Simulation summary

crystal; symmetry; theory; remark; result; measured
L12 FePd3; Pm-3m; r2SCAN; -; "ρ_calc 10.76 g/cm3; DOS at the Fermi level 0.45 per eV per atom"; -
Y3Co8Ni; R-3m; r2SCAN; -; ρ_calc 7.50 g/cm3; -
BiTeS; C2/m; r2SCAN+rVV10; -; ρ_calc 6.71 g/cm3; -
amorphous Si64Ti25Al11 oxide; -; r2SCAN+rVV10; a learned potential made the glass; density d 2.48 g/cm3; -
LiRh5In4; C2/m; PBEsol; -; "ρ_calc 10.44 g/cm3; ΔE vs. competing phases -5 meV/atom; DOS at the Fermi level 0.30 per eV per atom"; -
Mg3Rh2Au; Cmmm; r2SCAN; -; "ρ_calc 8.534 g/cm3; mean NN distance 2.682 Å; a-axis length 4.369 Å; unit-cell parameter b 13.09 Å; lattice constant c 3.238 Å; mean distance d_avg of the 8 nearest atoms from the Au site 2.758 Å"; -
D022 NbAl3; -; r2SCAN+rVV10; -; "ρ_calc 4.60 g/cm3; ΔE vs. competing phases -79 meV/atom; cohesive energy 4.98 eV/atom; DOS at the Fermi level 0.13 per eV per atom"; NbAl3 (DO22, I4/mmm): density = 4.5 g/cm³ (approximate)
2H-MoTe2; P63/mmc; r2SCAN+rVV10; -; "ρ_calc 7.57 g/cm3; ΔE vs. competing phases -79 meV/atom; cohesive energy 3.98 eV/atom"; density = 7.7 g/cm³ (hexagonal, 298 K), cohesive energy = 4.05 eV per atom (heats of formation)
CoFe2In3AlO10; R3m; r2SCAN+U; -; "ρ_calc 5.92 g/cm3; ΔE vs. competing phases 32 meV/atom"; -
AgZn(SeO4)2; C2/m; r2SCAN; -; ρ_calc 4.79 g/cm3; -
Ti2Ga2N; R-3m; r2SCAN; -; "ρ_calc 5.93 g/cm3; ΔE vs. competing phases 51 meV/atom; cohesive energy 5.00 eV/atom; DOS at the Fermi level 0.34 per eV per atom"; -
GaTiN; P3m1; r2SCAN; -; "ρ_calc 6.11 g/cm3; ΔE vs. competing phases 227 meV/atom; cohesive energy 5.17 eV/atom; DOS at the Fermi level 0.49 per eV per atom"; -
Cs2Ba2O3; P2_1/c; r2SCAN; -; "ρ_calc 5.02 g/cm3; ΔE vs. competing phases 29 meV/atom; cohesive energy 4.02 eV/atom"; -
ScAlO3; P6_3cm; r2SCAN; -; "ρ_calc 3.89 g/cm3; ΔE vs. competing phases 12 meV/atom; cohesive energy 6.80 eV/atom"; ScAlO3 (perovskite, Pnma): density = 4.28 g/cm³
Cs2Sn(NH2)6; P-3; r2SCAN+rVV10; -; "ρ_calc 3.52 g/cm3; ΔE vs. competing phases -21 meV/atom; cohesive energy 3.34 eV/atom"; -
Y3InO6; R-3; r2SCAN; -; "ρ_calc 5.48 g/cm3; ΔE vs. competing phases 9 meV/atom; cohesive energy 6.54 eV/atom"; -
ZrTiO3; P-1; r2SCAN+U; -; "ρ_calc 5.08 g/cm3; ΔE vs. competing phases 104 meV/atom"; -
LiMg4RhF12; P21212; r2SCAN; -; "ρ_calc 3.66 g/cm3; ΔE vs. competing phases 15 meV/atom; cohesive energy 4.66 eV/atom"; -
Sc6Bi2SbTe3; C2/m; r2SCAN; -; "ρ_calc 6.322 g/cm3; mean NN distance 2.926 Å; a-axis length 7.263 Å; unit-cell parameter b 12.58 Å; lattice constant c 7.270 Å; cell angle beta (conventional cell) 109.4 degrees"; -
YVNi; P4/nmm; r2SCAN; -; "ρ_calc 5.95 g/cm3; ΔE vs. competing phases 139 meV/atom; cohesive energy 4.59 eV/atom; DOS at the Fermi level 0.77 per eV per atom"; -
LuMn6Se8; Fm-3m; PBEsol; not the ground state; "ρ_calc 4.489 g/cm3; mean NN distance 2.511 Å; a-axis length 11.89 Å; mean distance d_avg of the 4 nearest atoms from the Mn site 2.482 Å"; -
TaNbN; P4/nmm; r2SCAN; -; "ρ_calc 12.17 g/cm3; ΔE vs. competing phases 225 meV/atom; cohesive energy 7.21 eV/atom; DOS at the Fermi level 0.51 per eV per atom"; -
Sc2Ge5; Cmmm; r2SCAN; -; "ρ_calc 5.18 g/cm3; ΔE vs. competing phases 198 meV/atom; cohesive energy 4.24 eV/atom; DOS at the Fermi level 0.41 per eV per atom"; -
Na2OsF7; P1; r2SCAN; -; "ρ_calc 3.93 g/cm3; ΔE vs. competing phases 25 meV/atom; cohesive energy 4.09 eV/atom"; -